Calculated properties

HSE06 run on amorphous Si4O5N2, H on N's site, mean over sites, Fermi level at the valence band's top, against H2 molecules and N2 molecules (remark: this method failed its lab check in oxides; a learned potential made the glass; HSE06 spreads holes too much in silica; a lower structure may be missing) finished: formation energy in charge state +2 = -0.38 eV, formation energy in charge state +1 = 1.72 eV, formation energy in charge state 0 = 3.35 eV
r2SCAN run on amorphous ZrSiO (atomic ratio Zr:Si:O = 16.7:16.7:66.7), point defect Ge_Si, site average at E_F = E_v, reservoirs: elemental Ge and elemental Si (remark: the same calculation in HSE06 failed its lab check; a learned potential made the glass) finished: formation energy in charge state +1 = 3.58 eV, formation energy in charge state 0 = 3.68 eV, formation energy in charge state -1 = 7.79 eV, formation energy in charge state -2 = 10.37 eV
r2SCAN run on amorphous AlMgO (atomic ratio Al:Mg:O = 28.6:14.3:57.1), point defect F_i, mean of the individual site values, E_F at the valence band top, Δμ = 0 relative to the F2 molecule (remark: the same calculation in HSE06 failed its lab check; a learned potential made the glass) finished: formation energy in charge state 0 = -1.28 eV, formation energy in charge state -1 = -1.15 eV
HSE06 run on amorphous NbO (atomic ratio Nb:O = 28.6:71.4), point defect F_i, mean of the individual site values, E_F at the valence band top, Δμ = 0 relative to the F2 molecule (remark: this method failed its lab check; a learned potential made the glass) finished: formation energy in charge state 0 = -0.71 eV, formation energy in charge state -1 = 0.20 eV
r2SCAN run on amorphous LaO (atomic ratio La:O = 40:60), point defect Si_La, mean over sites, Fermi level at the valence band's top, against Si and double hcp La (remark: the same calculation in HSE06 failed its lab check; a learned potential made the glass) finished: formation energy in charge state +1 = -1.50 eV, formation energy in charge state 0 = 1.74 eV, formation energy in charge state -1 = 5.18 eV
r2SCAN run on amorphous LaHfO (atomic ratio La:Hf:O = 18.2:18.2:63.6), point defect Ge_Hf, average over sites, Fermi level at the valence band maximum, relative to elemental Ge and hexagonal close-packed Hf (remark: the same calculation in HSE06 failed its lab check; a learned potential made the glass) finished: formation energy in charge state +1 = 5.61 eV, formation energy in charge state 0 = 5.75 eV, formation energy in charge state -1 = 9.20 eV, formation energy in charge state -2 = 11.22 eV
r2SCAN run on amorphous WO3, interstitial Cu, mean over sites, Fermi level at the valence band's top, against fcc Cu (remark: the same calculation in HSE06 failed its lab check; a learned potential made the glass) finished: formation energy in charge state +2 = -3.97 eV, formation energy in charge state +1 = -2.45 eV, formation energy in charge state 0 = 0.17 eV, formation energy in charge state -1 = 2.85 eV
r2SCAN run on amorphous InGaZnO4, interstitial K, mean over sites, Fermi level at the valence band's top, against bcc K (remark: the same calculation in HSE06 failed its lab check; a learned potential made the glass) finished: formation energy in charge state +1 = -2.58 eV
HSE06 run on rock-salt SrO, Schottky defect (V_cation + V_anion) (remark: not checked against measurements) finished: unbound formation energy (fully charged constituents) = 4.81 eV
r2SCAN run on amorphous HfSiNO (atomic ratio Hf:Si:N:O = 18.2:18.2:18.2:45.5), point defect Zr_Hf, site-averaged, E_F = E_VBM, chemical potentials referenced to ω-Zr and hcp Hf (remark: the same calculation in HSE06 failed its lab check in oxides; a learned potential made the glass) finished: formation energy in charge state +1 = 0.02 eV, formation energy in charge state 0 = 0.15 eV, formation energy in charge state -1 = 3.30 eV